Q: What does DFT (r2SCAN) give for elpasolite LaNaCs2Cl6 (space group Fm-3m)?
A: The volume of the conventional unit cell (Z = 4) is 1330 Å³.

Task: estimate the DFT (LDA) result for W2TaN3 (space group R32).
Answer: volume of the conventional unit cell (hexagonal axes, 18 atoms) 180.2 Å³ and volume per atom 10.01 Å³

Q: What does hybrid DFT (HSE06) give for BeCd3Te4 (space group P-43m)?
A: The volume of the conventional unit cell is 252.8 Å³ and the number of atoms in the cell is 8.

Task: estimate the DFT (r2SCAN) result for Co4MoTa (space group P-3m1).
Answer: volume of the conventional unit cell 150.9 Å³ and number of formula units Z 2